First-principles data

formula; symmetry; method; result
LiTaIrAl; F-43m; PBEsol; "cell volume 227.5 Å³; number of atoms in the cell 16"
RbCrF6; R-3; optPBE-vdW; "unit-cell volume (hexagonal axes, 24 atoms) 366.1 Å³; volume per atom 15.25 Å³"
Sc4SbP2S; Cmmm; PBEsol; "unit cell volume 308.7 Å³; number of formula units Z 2"
Ta5Nb3N12; Pm; PBEsol; "unit cell volume 197.2 Å³; number of formula units Z 1; volume per atom 9.858 Å³"
ordered Cd0.5Hg0.5Te; Fdd2; PET-OMat-S (machine-learned potential); "conventional cell volume 1174 Å³; number of atoms in the cell 32"
In3S4; C2/m; r2SCAN; "unit-cell volume 667.5 Å³; number of formula units Z 4"
CaCdAsBr; Pmm2; revTPSS; "conventional cell volume 141.7 Å³; number of atoms in the cell 4"
MgThN2; R-3m; r2SCAN; "unit cell volume (hexagonal axes) 177.5 Å³; number of atoms in the cell 12; volume per atom 14.79 Å³"
hexagonal MoTe2; -; rVV10; "cell volume V 159.5 Å³; number of formula units Z 2"
H16AsP3F4; Cm; SevenNet-l3i5+D3(BJ) (machine-learned potential); "unit-cell volume 961.2 Å³; number of atoms in the cell 48"
Ti2VO6; Pnnm; CHGNet 0.3.0 (machine-learned potential); "unit-cell volume 203.2 Å³; number of formula units Z 2; volume per atom 11.29 Å³"
CuPt-ordered Ga2PAs; -; MACE-MPA-0 (machine-learned potential); "unit-cell volume (hexagonal axes) 266.5 Å³; number of formula units Z 3"